[HSE06] NiAgPd2In2 (P3m1): conventional cell volume = 97.79 Å³, number of formula units Z = 1, volume per atom = 16.30 Å³
[HSE12s] Ti2TaMoNi2 (P4mm, tetragonal): conventional cell volume = 86.59 Å³, number of atoms in the cell = 6
[PBEsol] YNiAl3 (Pnma, orthorhombic): conventional cell volume = 342.6 Å³, number of formula units Z = 4, volume per atom = 17.13 Å³
[PBEsol] anatase HfO2: conventional cell volume (12 atoms) = 167.1 Å³
[LDA] Mg2Zn3S3Se2 (R3m, rhombohedral): conventional cell volume (hexagonal axes) = 638.9 Å³, number of formula units Z = 3, volume per atom = 21.30 Å³
[MACE-MPA-0 (machine-learned potential)] Sc3Ru2Co (P4/mmm, tetragonal): conventional cell volume = 97.42 Å³, number of atoms in the cell = 6, volume per atom = 16.24 Å³
[r2SCANh] La8Ag7AuO16 (P-1, triclinic): conventional cell volume (32 atoms) = 619.8 Å³
[LDA] chalcopyrite CdGeP2 (I-42d): conventional cell volume = 344.1 Å³, number of atoms in the cell = 16
[HSE06] HfSn2TiS8 (C2/m, monoclinic): conventional cell volume = 541.8 Å³, number of formula units Z = 2
[LDA] Rh2CuAl (P4/mmm, tetragonal): conventional cell volume = 50.16 Å³, number of formula units Z = 1, volume per atom = 12.54 Å³
[PET-OMat-S (machine-learned potential)] A-type Y2O3 (P-3m1, trigonal): conventional cell volume = 68.74 Å³, number of atoms in the cell = 5
[r2SCAN+U] Zn3Mn5O8 (P63mc, hexagonal): conventional cell volume = 816.6 Å³, number of atoms in the cell = 64
[PBE] La2NiAlO6 (R-3): conventional cell volume (hexagonal axes, Z = 3) = 342.0 Å³, volume per atom = 11.40 Å³
[HSEsol] SnSi5C4Ge2 (P3m1, trigonal): conventional cell volume = 168.6 Å³, number of formula units Z = 1
[PBEsol] Cu2FeI4 (I-42m, tetragonal): conventional cell volume (14 atoms) = 412.1 Å³, volume per atom = 29.44 Å³
[EAM (force field)] Al2AgCu (P-6m2) (remark: doubtful: it relaxed to a cell whose proportions differ from the given one's by over 8%): conventional cell volume = 62.38 Å³, number of atoms in the cell = 4, volume per atom = 15.59 Å³